Computed values

orthorhombic Cs₂CuNbS₄ (Fddd) by r2SCAN+rVV10 shifted to the HSE06 gap -> refractive index at 589 nm (along a) 2.43, refractive index at 589 nm (along b) 2.20, refractive index at 589 nm (along c) 2.17
rhombohedral Ba₃Y₄O₉ (R32) by r2SCAN shifted to the HSE06 gap -> refractive index at 589 nm (across c) 1.96, refractive index at 589 nm (along c) 1.98
rhombohedral Ba₂AgO₂Cl (R3̄m) by r2SCAN+rVV10 shifted to the HSE06 gap -> refractive index at 589 nm (across c) 1.94, refractive index at 589 nm (along c) 1.90
triclinic Ba₂B₁₀O₁₇ (P1̄) by r2SCAN shifted to the HSE06 gap -> refractive index at 589 nm (at 15° from b) 1.61, refractive index at 589 nm (at 26° from a) 1.64, refractive index at 589 nm (at 36° from c) 1.67
rhombohedral CaAl₂As₂ (R3̄m) by r2SCAN shifted to the HSE06 gap -> refractive index at 589 nm (across c) 3.56, refractive index at 589 nm (along c) 3.97
monoclinic K(HF)₂(AsF₆) (C2/m) by r2SCAN shifted to the HSE06 gap -> refractive index at 589 nm (along b) 1.34, refractive index at 589 nm (at 4° from a) 1.35, refractive index at 589 nm (nearly perpendicular to the ab plane) 1.38
tetragonal Ba₂Sr₂Bi₂S (I4/mmm) by r2SCAN shifted to the HSE06 gap with spin–orbit coupling -> refractive index at 589 nm (across c) 3.42, refractive index at 589 nm (along c) 3.58
triclinic C₁₄H₁₈Fe (P1̄) by r2SCAN+rVV10 shifted to the HSE06 gap -> refractive index at 589 nm (at 8° from b) 1.78, refractive index at 589 nm (nearly perpendicular to the ab plane) 1.89, refractive index at 589 nm (nearly perpendicular to the bc plane) 1.92
orthorhombic Y₂ZnTe₄ (Pnma) by r2SCAN shifted to the HSE06 gap with spin–orbit coupling -> refractive index at 589 nm (along a) 3.31, refractive index at 589 nm (along b) 3.38, refractive index at 589 nm (along c) 3.31
C14H12Cl6Si2 (P-1) by r2SCAN+rVV10 shifted to the HSE06 gap -> refractive index at 589 nm (at 52° from b) 1.64, refractive index at 589 nm (at 40° from a) 1.85, refractive index at 589 nm (at 38° from c) 1.91
Ba2CuZnMn2F14 (C2/c) by r2SCAN+U shifted to the HSE06 gap -> refractive index at 589 nm (at 30° from c) 1.58, refractive index at 589 nm (along b) 1.61, refractive index at 589 nm (at 33° from a) 1.61
monoclinic C₁₆H₁₀HgN₄S₄ (C2) by r2SCAN+rVV10 shifted to the HSE06 gap -> refractive index at 589 nm (nearly perpendicular to the bc plane) 1.93, refractive index at 589 nm (along b) 1.96, refractive index at 589 nm (at 5° from c) 2.34